## La3Cu2Al3 (Cmcm), (001) surface, ending in La over Cu
r²SCAN results
work function φ: 2.34 eV

## C8H7Br2NO (P21/c)
HSE06 results
calculated E$_{g}$: 2.94 eV

## Ni$_{3}$Li$_{2}$O$_{6}$ (P$\bar{1}$)
r2SCAN+U shifted to the HSE06 gap results
zero-frequency electronic refractive index: 2.55
high-frequency dielectric constant: 6.49
RI at 589 nm: 3.01
long-wavelength refractive-index anisotropy: 0.488
refractive-index anisotropy at 589 nm: 0.584
photon energy at which the direct absorption coefficient reaches 1 μm⁻¹: 2.10 eV

## BiPt$_{4}$La$_{2}$Sb$_{3}$ (P$\bar{4}$m2)
r²SCAN results
PDOS(E$_{F}$) of lanthanum 5d orbitals per eV per atom of La: 0.45
PDOS(E$_{F}$) of lanthanum 4f orbitals per eV per atom of La: 0.091
PDOS(E$_{F}$) of platinum 5d orbitals per eV per atom of Pt: 0.23
PDOS(E$_{F}$) of bismuth 6s orbitals per eV per atom of Bi: 0.031
PDOS(E$_{F}$) of bismuth 6p orbitals per eV per atom of Bi: 0.25
PDOS(E$_{F}$) of antimony 5s orbitals per eV per atom of Sb: 0.032

## Ru7In3 (C2/m)
HSE06 results
enthalpy of formation: 0.24 eV/atom

## Sn$_{3}$Zr$_{2}$Se$_{10}$ (C2/m), two-dimensional (2D) nanosheet, 1 layer
rVV10 results
cleavage energy: 0.38 J/m2

## GaKAs$_{4}$ (Pnma)
HSE06 results
calculated direct band gap: 0.87 eV

## NiLu (Pnma)
r²SCAN results
unscreened free-carrier plasma energy ħω_p: 4.07 eV
lowest bare plasma energy over all polarisations: 3.05 eV
lowest bulk plasmon energy: 14.32 eV
−ε′/ε″ (633 nm): 0.22
solar absorptance α$_{s}$ (opaque): 39 %
daylight transmittance of a 10 nm film: 24 %

## amorphous SiO$_{2}$/largely crystalline HfO$_{2}$ with a layer of La-Tc oxide containing 75% La and 25% Tc
r2SCAN with HSE06's opening results
remark: a learned potential made the glass
calculated electronic band gap of the slab model: 2.055 eV

## Sn$_{3}$Ca$_{4}$Sr$_{5}$Na$_{2}$O$_{4}$ (Cmmm), (100) facet
r2SCAN+rVV10 results
surface energy γ: 0.87 J/m2

## PtNi$_{3}$Si$_{4}$ (P2$_{1}$/m)
r²SCAN results
axial strain ε$_{a}$ (%) at a volume strain of 1%: 0.31
percent change in lattice parameter b per 1% change in volume: 0.29
relative change in cell parameter c (%) for a relative volume change of 1%: 0.40

## PtIrSr$_{6}$Ba$_{2}$ (Fm$\bar{3}$m)
r²SCAN results
electric field gradient V$_{zz}$ at Pt: 0.00 ×10²¹ V/m²

## Fe$_{2}$WCSn (P4/mmm), -1% biaxial strain in the (001) plane
r2SCAN+rVV10 results
cell volume per atom: 12.8 Å^3/atom

## AgYSrTeSe$_{2}$ (Cmcm)
r2SCAN+rVV10 results
hole effective mass along a: 0.23 m₀
hole effective mass along c: 0.96 m₀
hole mass along the b-axis: 22 m₀

## tetragonal BiOBr (P4/nmm)
r2SCAN+rVV10 results
remark: without LO-TO splitting
ω$_{max}$(Γ): 472 cm-1

## PbF$_{2}$(110)–Sn(100) interface
r2SCAN+rVV10 results
remark: this method failed a lab check: a work of adhesion's change between two substrates
interfacial cleavage energy: 0.33 J/m2
work of adhesion (lesser of the work of separation and twice the metal surface energy): 0.33 J/m2
contact angle: 116 deg

## AlInZnTe$_{3}$Se (P1)
HSE06 results
high-frequency dielectric constant: 7.44
refractive index (RI): 2.73
Δn: 0.107
sub-bandgap reflectance: 0.215
electronic polarisability: 34.4 Å³ per formula unit

## InP (indium phosphide), (v$_{P}$–Si$_{In}$) defect complex
HSE06 results
pair binding energy ((Si$_{In}$–v$_{P}$)$^{3+}$ formed from Si$_{In}^{1+}$ + v$_{P}^{2+}$, positive = bound): -0.60 eV
pair binding energy ((Si$_{In}$–v$_{P}$)$^{2+}$ formed from Si$_{In}^{1+}$ + v$_{P}^{1+}$, positive = bound): -0.53 eV
pair binding energy ((Si$_{In}$–v$_{P}$)$^{1+}$ formed from Si$_{In}^{1+}$ + v$_{P}^{0}$, positive = bound): 0.00 eV
pair binding energy ((Si$_{In}$–v$_{P}$)$^{0}$ formed from Si$_{In}^{1+}$ + v$_{P}^{1-}$, positive = bound): 0.18 eV

## amorphous Hf69La17Al14 oxynitride with 27% N
r2SCAN+rVV10 results
remark: a learned potential made the glass
dens.: 8.221 g/cm^3
Young modulus: 137.622 GPa
mean coordination of the cations: 5.824
mean bond length ⟨d⟩: 2.170 Å
formation energy per atom (E$_{form}$): -3.088 eV/atom

## Pb$_{2}$NbO$_{8}$Se$_{2}$Cl (P2$_{1}$), on the r2SCAN structure
HSE06 results
calculated direct band gap: 3.75 eV

## Hg3Se2Br2 (C2/m)
revTPSS results
enthalpy of formation: -0.37 eV/atom

## PbAgCs$_{2}$F$_{6}$ (Fm$\bar{3}$m)
r²SCAN results
PDOS(E$_{F}$) of silver 4d orbitals per eV per atom of Ag: 0.46
PDOS(E$_{F}$) of lead 6s orbitals per eV per atom of Pb: 0.34
PDOS(E$_{F}$) of lead 6p orbitals per eV per atom of Pb: 0.013
PDOS(E$_{F}$) of fluorine 2p orbitals per eV per atom of F: 0.12

## Pd$_{14}$VTa (P4/mmm)
r²SCAN results
density of states at the Fermi level with spin-orbit coupling: 0.91 per eV per atom

## Bi$_{2}$Te$_{4}$O$_{11}$ (P2$_{1}$/c), (011) facet, O termination above BiTeO, O and TeO, from the bulk band edges
HSE06 results
CBM depth below vacuum: 2.22 eV